Calculated properties

ordered TiGe₀.₂₅Si₀.₇₅ [P2₁/m]
functional: DFT-r2SCAN
vibrational entropy at 50 K: 1.4 J/(mol K)
vibrational entropy at 100 K: 8.4 J/(mol K)
vibrational entropy at 200 K: 27.4 J/(mol K)
vibrational entropy at 298 K: 43.2 J/(mol K)
vibrational entropy at 600 K: 75.2 J/(mol K)
vibrational entropy at 1000 K: 100.2 J/(mol K)

intermetallic NiCu₃ [Pmmm]
functional: DFT-PBEsol
min. optical phonon freq. at Γ (imag. as negative): 136.3 cm⁻¹
mean linear expansion coefficient α at room temperature: 12.78 ×10⁻⁶ K⁻¹
Grüneisen parameter at room temperature: 1.962
heat capacity Cp at room temperature: 96.52 J/(mol K)
entropy S at T = 298.15 K: 119.60 J/(mol K)

Ta3Nb4W [P4/mmm]
functional: DFT-r2SCAN
hull distance: 32 meV per atom
E_coh per atom: 7.20 eV per atom
density of states at the Fermi energy: 1.16 per eV per atom
Sommerfeld parameter γ from the bare DOS at EF: 21.92 mJ/(mol K²)
volumetric mass density: 12.89 g/cm^3
ΔHf (incl. SOC): 0.002 eV per atom

cesium lithium americium oxide (CsLiAm₂O₄) [Cmcm]
functional: DFT-r2SCAN
hull distance: 0.0 meV per atom
E_coh per atom: 4.91 eV per atom
density of states at the Fermi energy: 0.24 per eV per atom
Sommerfeld parameter γ from the bare DOS at EF: 4.48 mJ/(mol K²)
volumetric mass density: 8.74 g/cm^3
ΔHf (incl. SOC): -2.679 eV per atom

doubly substituted Pd₃Sn (Pd → Zn at 2 of 15 Pd sites, Sn → Pb at 1 of 5 Sn sites)
functional: DFT-r2SCAN
remark: it fails the test of stability
volume change on formation from the elements: -10.9 %
ΔHf: -0.482 eV/atom
energy relative to competing phases: 0.056 eV/atom

lanthanum cerium terbium nitride (La₂CeTbN₄) [P2/m]
functional: DFT-r2SCAN
hull distance: 20 meV per atom
density of states at the Fermi energy: 0.41 per eV per atom
Sommerfeld parameter γ from the bare DOS at EF: 7.76 mJ/(mol K²)
volumetric mass density: 7.80 g/cm^3

intermetallic Mg₂RhPd₉ [P4/mmm]
functional: DFT-r2SCAN
hull distance: 38 meV per atom
E_coh per atom: 4.11 eV per atom
density of states at the Fermi energy: 1.03 per eV per atom
Sommerfeld parameter γ from the bare DOS at EF: 29.2 mJ/(mol K²)
volumetric mass density: 10.23 g/cm^3

Na5CeO5 [C2/m]
functional: DFT-r2SCAN
hull distance: 33 meV per atom
E_coh per atom: 4.15 eV per atom
density of states at the Fermi energy: 0.50 per eV per atom
Sommerfeld parameter γ from the bare DOS at EF: 13.1 mJ/(mol K²)
volumetric mass density: 3.49 g/cm^3

MgTe [R3m]
functional: DFT-r2SCAN
min. optical phonon freq. at Γ (imag. as negative): 37.69 cm⁻¹
mean linear expansion coefficient α at room temperature: 6.022 ×10⁻⁶ K⁻¹
Grüneisen parameter at room temperature: 0.592
heat capacity Cp at room temperature: 47.06 J/(mol K)
entropy S at T = 298.15 K: 74.86 J/(mol K)
experiment: MgTe (phase not stated): standard entropy = 74.48 J/(mol K) (298.15 K)

GeSiTi₂Y₂ [P4mm]
functional: DFT-r2SCAN
hull distance: 0.0 meV per atom
E_coh per atom: 5.14 eV per atom
density of states at the Fermi energy: 0.30 per eV per atom
Sommerfeld parameter γ from the bare DOS at EF: 4.20 mJ/(mol K²)
volumetric mass density: 4.96 g/cm^3

Ca2Cu2ZrS5 [C2/m]
functional: DFT-r2SCAN
heat capacity Cv at 50 K: 64 J/(mol K)
heat capacity Cv at 100 K: 143 J/(mol K)
heat capacity Cv at 200 K: 210 J/(mol K)
heat capacity Cv at 298 K: 230 J/(mol K)
heat capacity Cv at 600 K: 244 J/(mol K)
heat capacity Cv at 1000 K: 248 J/(mol K)

Mg2Pt9Ga [P4/mmm]
functional: DFT-r2SCAN
hull distance: 7 meV per atom
E_coh per atom: 5.35 eV per atom
density of states at the Fermi energy: 0.79 per eV per atom
Sommerfeld parameter γ from the bare DOS at EF: 22.3 mJ/(mol K²)
volumetric mass density: 17.2 g/cm^3
ΔHf (incl. SOC): -0.537 eV per atom

intermetallic GdCdGa [P6̄2m]
functional: DFT-r2SCAN
hull distance: 0.0 meV per atom
E_coh per atom: 3.21 eV per atom
density of states at the Fermi energy: 0.12 per eV per atom
Sommerfeld parameter γ from the bare DOS at EF: 0.84 mJ/(mol K²)
volumetric mass density: 8.36 g/cm^3

intermetallic La₆Zn₅Al [Cmmm]
functional: DFT-r2SCAN
hull distance: 16 meV per atom
E_coh per atom: 3.21 eV per atom
density of states at the Fermi energy: 1.00 per eV per atom
Sommerfeld parameter γ from the bare DOS at EF: 28.4 mJ/(mol K²)
volumetric mass density: 6.16 g/cm^3

titanium aluminum carbide (Ti₂Al₄C₅) [R3̄m]
functional: r2SCAN+DMFT at 600 K with a fixed double counting
magnetic-ion contribution to the states at the poorer edge of the DMFT gap (0 if there is no gap or a wide band sets it): 0.00 %
electronic heat capacity coefficient by DMFT: 4 mJ/(mol K²)

NbWRu6Si4 [I4/mmm]
functional: PBEsol+DMFT
coefficient of the T-linear term in the electronic heat capacity: 11.83 mJ/(mol K²)

intermetallic RhPt₄Zn₅ [P4/mmm]
functional: DFT-r2SCAN
hull distance: 33 meV per atom
E_coh per atom: 4.13 eV per atom
density of states at the Fermi energy: 0.28 per eV per atom
Sommerfeld parameter γ from the bare DOS at EF: 6.7 mJ/(mol K²)
volumetric mass density: 14.42 g/cm^3
ΔHf (incl. SOC): -0.550 eV per atom

Ta2Nb5Ga [I4/mmm]
functional: DFT-r2SCAN
hull distance: 92 meV per atom
E_coh per atom: 6.42 eV per atom
density of states at the Fermi energy: 1.18 per eV per atom
Sommerfeld parameter γ from the bare DOS at EF: 22.24 mJ/(mol K²)
volumetric mass density: 10.47 g/cm^3
ΔHf (incl. SOC): -0.057 eV per atom

intermetallic Mg₄Pd₉Al₂₄ [P1̄]
functional: DFT-r2SCAN
hull distance: 3 meV per atom
E_coh per atom: 4.02 eV per atom
density of states at the Fermi energy: 0.23 per eV per atom
Sommerfeld parameter γ from the bare DOS at EF: 20.4 mJ/(mol K²)
volumetric mass density: 4.58 g/cm^3

titanium aluminum carbide (Ti₃AlC) [Pm3̄m]
functional: DFT-r2SCAN
mean linear expansion coefficient α at room temperature: 6.339 ×10⁻⁶ K⁻¹
Grüneisen parameter at room temperature: 1.297
heat capacity Cp at room temperature: 104.40 J/(mol K)
entropy S at T = 298.15 K: 108.25 J/(mol K)

C₈Si₇V [P3m1]
functional: PBEsol+DMFT
coefficient of the T-linear term in the electronic heat capacity: 13.50 mJ/(mol K²)

intermetallic VNi₂Ga [Fm3̄m]
functional: DFT-PBEsol
min. optical phonon freq. at Γ (imag. as negative): 137.3 cm⁻¹
mean linear expansion coefficient α at room temperature: 14.85 ×10⁻⁶ K⁻¹
Grüneisen parameter at room temperature: 2.686
heat capacity Cp at room temperature: 99.96 J/(mol K)
entropy S at T = 298.15 K: 141.32 J/(mol K)

BaIrSbO6 [P312]
functional: DFT-r2SCAN
heat capacity Cv at 50 K: 37.8 J/(mol K)
heat capacity Cv at 100 K: 78.3 J/(mol K)
heat capacity Cv at 200 K: 136.8 J/(mol K)
heat capacity Cv at 298 K: 171.9 J/(mol K)
heat capacity Cv at 600 K: 207.9 J/(mol K)
heat capacity Cv at 1000 K: 217.8 J/(mol K)

intermetallic Zn₂Ga₄Al₃ [P3m1]
functional: DFT-r2SCAN
hull distance: 123 meV per atom
E_coh per atom: 2.66 eV per atom
density of states at the Fermi energy: 0.35 per eV per atom
Sommerfeld parameter γ from the bare DOS at EF: 7.56 mJ/(mol K²)
volumetric mass density: 5.45 g/cm^3

intermetallic Ta₂Pd [P4/nmm]
functional: PBEsol+DMFT
coefficient of the T-linear term in the electronic heat capacity: 6.048 mJ/(mol K²)

cesium lanthanum iron phosphide (CsLaFe₄P₄) [P4/mmm]
functional: DFT-r2SCAN
hull distance: 2 meV per atom
E_coh per atom: 4.39 eV per atom
density of states at the Fermi energy: 0.28 per eV per atom
Sommerfeld parameter γ from the bare DOS at EF: 6.6 mJ/(mol K²)
volumetric mass density: 5.32 g/cm^3

yttrium nickel arsenide (YNi₃As₂) [P3̄m1]
functional: DFT-r2SCAN
hull distance: 60 meV per atom
E_coh per atom: 4.68 eV per atom
density of states at the Fermi energy: 0.54 per eV per atom
Sommerfeld parameter γ from the bare DOS at EF: 7.68 mJ/(mol K²)
volumetric mass density: 7.74 g/cm^3

doubly substituted CuGa₂ (Cu → Ni at 1 of 7 Cu sites, Ga → Sb at 3 of 14 Ga sites)
functional: DFT-r2SCAN
remark: it fails the test of stability
volume change on formation from the elements: -7.80 %
ΔHf: -0.0181 eV/atom
energy relative to competing phases: 0.16 eV/atom

Fe₂Na₂OSe₂ [I4/mmm]
functional: DFT-r2SCAN
heat capacity Cv at 50 K: 47.6 J/(mol K)
heat capacity Cv at 100 K: 108.5 J/(mol K)
heat capacity Cv at 200 K: 149.8 J/(mol K)
heat capacity Cv at 298 K: 162.4 J/(mol K)
heat capacity Cv at 600 K: 171.5 J/(mol K)
heat capacity Cv at 1000 K: 173.6 J/(mol K)

intermetallic Sc₆InAl₅ [Immm]
functional: DFT-r2SCAN
hull distance: 27 meV per atom
E_coh per atom: 4.17 eV per atom
density of states at the Fermi energy: 0.38 per eV per atom
Sommerfeld parameter γ from the bare DOS at EF: 10.8 mJ/(mol K²)
volumetric mass density: 3.65 g/cm^3

vanadium oxytrifluoride (VOF₃) [Pc]
functional: r2SCAN+rVV10
heat capacity Cv at 50 K: 19.0 J/(mol K)
heat capacity Cv at 100 K: 45.5 J/(mol K)
heat capacity Cv at 200 K: 77.0 J/(mol K)
heat capacity Cv at 298 K: 94.0 J/(mol K)
heat capacity Cv at 600 K: 114.0 J/(mol K)
heat capacity Cv at 1000 K: 120.5 J/(mol K)

cadmium zinc oxide (Cd₅ZnO₆) [C2/m]
functional: DFT-r2SCAN
vibrational entropy at 50 K: 29 J/(mol K)
vibrational entropy at 100 K: 101 J/(mol K)
vibrational entropy at 200 K: 235 J/(mol K)
vibrational entropy at 298 K: 335 J/(mol K)
vibrational entropy at 600 K: 530 J/(mol K)
vibrational entropy at 1000 K: 680 J/(mol K)